First-principles data

With r2SCAN+rVV10, we obtain for AuSe<sub>3</sub> (space group No. 2) a unit-cell volume of 188.2 Å³ and a number of atoms in the cell of 8. Calculations on Sc2GeS4 (space group R-3m) with DFT (LDA) yield a cell volume V (hexagonal axes, Z = 3) of 441.9 Å³.